ScPdZn (Cmcm, No. 63), neutral Sc vacancy (V_{Sc}), Sc-rich limit by DFT (r2SCAN) -> defect formation energy (no ionic relaxation) 3.21 eV
SmCo₂In (Pmma, No. 51), neutral Co vacancy (V_{Co}), in the cobalt-rich limit, 2e position at fractional coordinates 0.25, 0, 0.92 by DFT (r2SCAN) -> defect formation energy (no ionic relaxation) 1.29 eV, ΔM_tot (excluding 4f moments) 3.2 Bohr magnetons
BiGa2Al(BO3)4 (C2), neutral B vacancy, site 4c at 0.22 0.28 0.06, B-rich by DFT (r2SCAN) -> defect formation energy (no ionic relaxation) 11.25 eV, Δμ_tot 1 Bohr magnetons